First-principles data

As2 Br2 Sb1 V1 in P-6m2 by PBE+D3(BJ) -> conventional cell volume (6 atoms) 146.1 Å³
Br6 K3 Lu1 in C2/m by DFT-PBEsol -> conventional cell volume 715.8 Å³, number of formula units Z 2, volume per atom 35.79 Å³
K1 O3 V1 in Pbcm by DFT (r2SCAN) -> conventional cell volume (20 atoms) 313.4 Å³
Fe4Pt3Ga in I4/mmm by DFT (r2SCAN) -> conventional cell volume 219.5 Å³, number of formula units Z 2
BiIn3PAs3 in Amm2 by DFT-PBE -> conventional cell volume 495.9 Å³, number of atoms in the cell 16
Cu1 Ga2 La1 in R-3m by hybrid DFT (HSE06) -> conventional cell volume (hexagonal axes) 253.9 Å³, number of formula units Z 3
Ga1 Mo6 Pt1 in Pm-3 by DFT-PBEsol -> conventional cell volume (8 atoms) 120.4 Å³
CuBiIn4 in P4/mmm by MACE-MPA-0 (machine-learned potential) -> conventional cell volume (Z = 1) 165.4 Å³
Sr3LaCr2Mo2O12 in Pm by r²SCAN+U -> conventional cell volume 243.4 Å³, number of formula units Z 1
Nb3 V2 Zn1 in Cmmm by PET-OMAD-S (machine-learned potential) -> conventional cell volume (Z = 2) 184.9 Å³, volume per atom 15.41 Å³
Hf1 N4 Ti2 Zr1 in P4/mmm by PET-OMat-S (machine-learned potential) -> conventional cell volume 87.23 Å³, number of formula units Z 1
Ba1 Sr2 Zn1 in P4mm by DFT (r2SCAN) -> conventional cell volume 177.3 Å³, number of formula units Z 1
Ga1 Li6 N4 Sc1 in I213 by DFT (r2SCAN) -> conventional cell volume (96 atoms) 933.1 Å³
F1 In1 Mo1 O4 in C2/m by DFT-PBEsol -> conventional cell volume (Z = 4) 490.1 Å³
Nb1 Si2 Zr1 in R-3m by DFT-PBE -> conventional cell volume (hexagonal axes, 12 atoms) 218.8 Å³
Ag2 Rh1 Sc8 in C2/m by DFT (r2SCAN) -> conventional cell volume 473.2 Å³, number of formula units Z 2
Ca3PdGe3 in Cmcm by DFT (r2SCAN) -> conventional cell volume 628.9 Å³, number of formula units Z 4
Mg3 Ni1 O4 in Pm-3m by r²SCAN+rVV10 -> conventional cell volume (8 atoms) 72.96 Å³
Y3Ga2 in P4/mbm by DFT (r2SCAN) -> conventional cell volume (10 atoms) 254.0 Å³
Ni1 Ta1 Te2 in Pmna by r²SCAN+rVV10 -> conventional cell volume 362.4 Å³, number of formula units Z 4
Co1 Ni3 Si8 in Pm-3m by DFT-PBEsol -> conventional cell volume (Z = 1) 154.6 Å³, volume per atom 12.88 Å³
Li3 Na5 Te4 in P-43m by PET-OMAD-S (machine-learned potential) -> conventional cell volume 342.5 Å³, number of atoms in the cell 12
Cu1 S2 Tb1 in P21/c by DFT (r2SCAN) -> conventional cell volume 298.4 Å³, number of atoms in the cell 16
O12 Sn1 V4 in P-1 by DFT (r2SCAN) -> conventional cell volume 229.7 Å³, number of atoms in the cell 17, volume per atom 13.51 Å³
Mo1 Nb2 S8 Ti1 in Pm by DFT-PBEsol -> conventional cell volume (12 atoms) 216.2 Å³
Al4 B1 N5 in R3m by DFT-PBEsol -> conventional cell volume (hexagonal axes) 287.8 Å³, number of formula units Z 3
Pd2 V1 in Immm by HSEsol+SOC -> conventional cell volume 81.60 Å³, number of atoms in the cell 6
Au1 La1 Rh1 Si1 in Cmcm by DFT-PBEsol -> conventional cell volume (Z = 4) 315.2 Å³
Ce1 Ni4 Sn1 in Cmmm by MACE-MPA-0 (machine-learned potential) -> conventional cell volume 186.7 Å³, number of atoms in the cell 12, volume per atom 15.56 Å³
1T-ZrTe2 in P-3m1 by rVV10 -> conventional cell volume 94.06 Å³, number of atoms in the cell 3
Cl2 I1 Na5 O4 in Amm2 by DFT (r2SCAN) -> conventional cell volume 464.2 Å³, number of formula units Z 2
Li7CuF9 in C2 by DFT (r2SCAN) -> conventional cell volume 298.2 Å³, number of atoms in the cell 34